compound; symmetry; functional; result
tetragonal CsCuC2; P4/mmm, tetragonal; HISS+SOC; "cell volume V 113.9 Å³; number of atoms in the cell 4"
orthorhombic WMoN2; Imm2, orthorhombic; MACE-MPA-0 (machine-learned potential); "conventional cell volume 78.90 Å³; number of formula units Z 2; volume per atom 9.862 Å³"